First-principles data

VCo$_{5}$Ga$_{4}$ (P4/mmm, No. 123) | DFT-r2SCAN | volume of the unit cell (10 atoms): 117.8 Å³
CoSi$_{2}$ (cobalt disilicide) (I4/mcm, No. 140) | PET-OMat-S (machine-learned potential) | volume of the unit cell: 146.2 Å³ | number of formula units Z: 4
ZrN$_{2}$O$_{6}$F$_{2}$ (P-3m1, No. 164) | HSE06+D3 | volume of the unit cell: 132.9 Å³ | number of formula units Z: 1
CoNi (Pmma, No. 51) | DFT-r2SCAN | volume of the unit cell (Z = 2): 42.50 Å³